Calculated properties

With r²SCAN+SOC, we obtain for Hf$_4$ZnC$_2$P in P$\bar{6}$m2 a volume of the unit cell (8 atoms) of 125.7 Å³.
Calculations on Zn$_2$P$_4$O$_{12}$·8H$_2$O in P$\bar{1}$ with DFT (r2SCAN) yield a unit cell volume (Z = 1) of 401.9 Å³ and a volume per atom of 9.570 Å³.
Calculations on Cu$_2$HgSnS$_4$ in I$\bar{4}$2m with mBEEF yield a volume of the conventional unit cell of 345.6 Å³, a number of formula units Z of 2 and a volume per atom of 21.60 Å³.
With DFT (r2SCAN), we obtain for Ba3Pd4Al7 in C2/m a conventional cell volume (28 atoms) of 642.0 Å³.
Calculations on Pt7Ag4 in R-3m with DFT (r2SCAN) yield a volume of the unit cell (hexagonal axes, Z = 3) of 521.7 Å³.
With DFT (r2SCAN), we obtain for BeAlON in P$\bar{3}$m1 a cell volume V (Z = 2) of 61.68 Å³.
Calculations on In4P3As in R-3m with hybrid DFT (HSE06) yield a cell volume (hexagonal axes) of 507.4 Å³, a number of atoms in the cell of 24 and a volume per atom of 21.14 Å³.
Calculations on BiFe$_2$AlO$_6$ in R3 with DFT (PBE) yield a cell volume (hexagonal axes, 30 atoms) of 339.6 Å³.